Task: estimate the r²SCAN+U result for AgAsO$_4$ (space group #15).
Answer: net magnetic moment μ 0.00 μ_B/atom

Task: estimate the r²SCAN+rVV10 result for YBiTe$_3$ (space group #160) (at 300 K).
Answer: cubic anharmonicity of the forces at classical thermal amplitudes as a percentage of the harmonic term 20, Γ$_{4ph}$ as a percentage of Γ$_{total}$ for heat-carrying phonons 7 and coherences' conductivity κ$_C$ as a percentage of total lattice thermal conductivity 2

Q: What does r²SCAN give for TbCrB$_4$ (space group #55)?
A: The atomic volume is 9.9 Å^3/atom.

Task: estimate the r²SCAN result for Ac$_2$Au$_3$Al$_4$Sn (space group #115).
Answer: partial DOS of Ac 6d states at E$_F$ per eV and Ac atom 0.59, partial DOS of Ac 5f states at E$_F$ per eV and Ac atom 0.093, partial DOS of Au 5d states at E$_F$ per eV and Au atom 0.073, partial DOS of Al 3p states at E$_F$ per eV and Al atom 0.28, partial DOS of Sn 5s states at E$_F$ per eV and Sn atom 0.043 and partial DOS of Sn 5p states at E$_F$ per eV and Sn atom 0.19

Q: What does r²SCAN+rVV10 give for C$_{12}$H$_{16}$Cl$_4$N$_2$O$_6$Pd (space group #2)?
A: The hole effective mass m$_h$* at 2° from [100] is 49 m_e.

Q: What does r²SCAN+rVV10 give for SrBi$_3$ (space group #71)?
A: The electric field gradient V$_{zz}$ at Sr is 1.94 ×10²¹ V/m², the electric field gradient asymmetry η at the strontium nucleus is 0.82, the absolute value of eQV_zz/h at the strontium nucleus is 14.3 MHz and the maximum strontium nuclear quadrupole resonance (NQR) frequency is 2.25 MHz.

Q: What does r²SCAN give for monoclinic TaNi$_3$?
A: The electronic DOS at the Fermi energy is 0.43 per eV per atom.

Task: estimate the r²SCAN+rVV10 result for Co(0001) on La2O3(0001) (A-type sesquioxide structure).
Answer: film–substrate separation 1.80 Å

Task: estimate the r²SCAN+rVV10 with HSE06 band edges result for a substitutional Sb impurity at the Ge site (SbGe) in AgInGeTe$_4$ (space group #82) (in the growth that favours it most) (remark: further charges may be stable).
Answer: E$_{form}$ (E$_F$ at midgap) 0.92 eV

Q: What does HSE06 give for CeN (space group #225)?
A: The magnitude of the largest Ce magnetic moment within atomic spheres is 0.87 μB.

Q: What does r²SCAN+rVV10 give for the (001) surface of C4H6HgN8 (space group I41/a) (ending in half a plane of Hg over N, 2 N (out of N2H), CN, H (out of N2H), H, H, C, half a plane of Hg and N)?
A: The surface energy γ is 0.32 J/m^2.

Q: What does r²SCAN+D3(BJ) give for Hf4SnS5Se5 (space group P3m1)?
A: The atomic volume is 24.0 Å^3/atom.

Task: estimate the rVV10 result for Hf$_2$InN$_2$ (space group #10).
Answer: bulk modulus K 76 GPa

Q: What does r²SCAN give for Eu$_2$IrH$_5$ (space group #107)?
A: The abs(m$_{spin}$) on Eu (SOC) is 6.72 μB and the total spin mag. moment incl. SO coupling is 13.96 μB per formula unit.

In the lab, YFeO3 (perovskite, Pnma) shows a density of 5.667 g/cm³ (from unit-cell volume).
Q: What does r²SCAN+U give for YFeO$_3$ (space group #12)?
A: The convex hull distance ΔE$_{hull}$ is 121 meV atom⁻¹ and the crystal density is 4.96 g/cm³.

Task: estimate the HSE06 result for C$_{34}$H$_{22}$N$_4$O$_8$ (space group #2).
Answer: calculated smallest direct gap 3.45 eV and calculated band gap in the presence of spin-orbit coupling 3.45 eV

Q: What does PBEsol give for Co2PtAl3 (space group P3m1)?
A: The atomic volume is 13.7 Å^3/atom.

Task: estimate the r²SCAN+rVV10 result for ethylene glycol (C$_2$H$_6$O$_2$).
Answer: mean onsite force constant of the carbon atoms 817 N/m, mean onsite force constant of the hydrogen atoms 235 N/m and mean onsite force constant of the oxygen atoms 489 N/m

Task: estimate the r²SCAN+U result for BiFePaO$_6$ (space group #35).
Answer: atomic volume 13.8 Å^3/atom

Q: What does r²SCANh give for Al$_6$Ge$_5$ (space group #167)?
A: The calculated smallest direct gap is 1.31 eV, the crystal density is 3.96 g/cm³ and the formation energy with respect to competing phases is 41 meV atom⁻¹.

Task: estimate the r²SCAN+rVV10 result for chalcopyrite AgGaSe$_2$.
Answer: 1D u$_{rms}$(Ag) at 298 K 0.192 Å, 1D u$_{rms}$(Ga) at 298 K 0.120 Å and 1D u$_{rms}$(Se) at 298 K 0.132 Å

Task: estimate the PBEsol result for HfPdAgAl (space group F-43m) (remark: without LO-TO splitting).
Answer: highest-frequency Γ mode without LO–TO splitting 227 cm^-1

Q: What does r²SCAN+rVV10 shifted to the HSE06 gap give for (NH$_4$)$_2$BeF$_4$ (space group #62)?
A: The photon energy at which the direct absorption coefficient reaches 1 μm⁻¹ is 9.32 eV, the calculated E$_{onset}$ − E$_g$ is 0.25 eV, the photon energy at which the direct absorption coefficient reaches 10 μm⁻¹ is 9.83 eV, the α at 589 nm (direct transitions only) is 0.00 per μm and the ideal solar cell efficiency for a 0.5 μm thick absorber with direct absorption only is 0.0 %.

Task: estimate the PET-OMAD-S (machine-learned potential) result for β′-TiCu$_4$.
Answer: c$_{44}$ 86.11 GPa, Poisson's ratio from the Hill-averaged bulk and shear moduli 0.328, longitudinal wave velocity of the polycrystalline aggregate 5.100 km/s, aggregate shear-wave velocity V$_S$ 2.580 km/s and Debye temperature (elastic) 374.6 K

Q: What does r²SCAN give for SrIrCu (space group #74)?
A: The DOS at E$_F$ with SOC is 0.55 per eV per atom.

Q: What does r²SCAN give for Mg$_4$ScSe$_5$(100) (space group #139) (7.7 Å film)?
A: The electron work function is 3.19 eV.

Task: estimate the r²SCAN+rVV10 result for YCo$_2$NiGa$_4$ (space group #166).
Answer: atomic volume 14.7 Å^3/atom

Task: estimate the r²SCAN result for Zr2Ni3As3 (space group Pnma).
Answer: d$_{NN}$(Ni–As) 2.30 Å and d$_{NN}$(Zr–As) 2.70 Å

Task: estimate the HSE06 result for Ba3CoO5 (space group I4/mcm).
Answer: calculated E$_{gap}$ 1.91 eV

Task: estimate the r²SCAN result for CaEu$_3$Sn$_8$ (space group #164).
Answer: ΔH$_f$ -0.57 eV atom⁻¹

Task: estimate the r²SCAN result for Al$_2$B (space group #164).
Answer: atomic volume 12.6 Å^3/atom

Task: estimate the r²SCAN+SOC result for La$_2$PtGa(100) (space group #11) (17.1 Å film) (remark: doubtful: it includes the strain energy of another functional's geometry).
Answer: surface energy γ 0.91 J/m^2